First-principles data

Within r²SCAN+rVV10, CsTlPuTe3 (P21/m) is found to have a magnetisation μ_0M of 0.22 T and a P(E_F) of 79 %.
Cu2FeBr6 (C2/c) was studied in r²SCAN+U+rVV10, where its magnetisation μ_0M equals 0.19 T and its P(E_F) equals 100 %.
Ti3NbCo (C2/m) was studied in r2SCAN, where its magnetisation μ_0M equals 0.078 T and its P(E_F) equals 8 %.
FeNi (Pmma) was studied in r2SCAN, where its magnetisation μ_0M equals 1.87 T and its P(E_F) equals -47 %. Experimentally, FeNi (Fm-3m) has a saturation magnetisation of 1.6 T (nominal composition, typical value).
Zr5FeSn3 (P63/mcm) was studied in r2SCAN, where its magnetisation μ_0M equals 0.070 T and its P(E_F) equals -1 %.
Cr3FeAl2 (P4mm) was studied in r2SCAN, where its magnetisation μ_0M equals 0.26 T and its P(E_F) equals -2 %.
Mn2FePd5 (I4/mmm) was studied in r2SCAN, where its magnetisation μ_0M equals 0.49 T and its P(E_F) equals 57 %.
CaPt2O4 (P42/mmc) was studied in r2SCAN, where its magnetisation μ_0M equals 0.068 T and its P(E_F) equals -26 %.
Ni6Rh2Zn (C2/m) was studied in r2SCAN, where its magnetisation μ_0M equals 0.65 T and its P(E_F) equals -59 %.
Within r²SCAN+U, CsNp(AsO4)2 (P-3) is found to have a magnetisation μ_0M of 0.10 T.
Within r²SCAN+rVV10, Ag2GaSnSe4 (I-4) is found to have a magnetisation μ_0M of 0.024 T and a P(E_F) of 18 %.
Fe3Pt3Cu2 (Immm) was studied in r2SCAN, where its magnetisation μ_0M equals 1.13 T and its P(E_F) equals -29 %.
Within r2SCAN, HfTi4Se8 (R-3m) is found to have a magnetisation μ_0M of 0.045 T and a P(E_F) of 13 %.
MnP2S6 (R3) was studied in r²SCAN+rVV10, where its magnetisation μ_0M equals 0.19 T.
Within r2SCAN, YZr (Pmmn) is found to have a magnetisation μ_0M of 0.037 T and a P(E_F) of 5 %.
Within r2SCAN, Fe2Co2NiIrGa2 (P-4m2) is found to have a magnetisation μ_0M of 1.25 T and a P(E_F) of -11 %.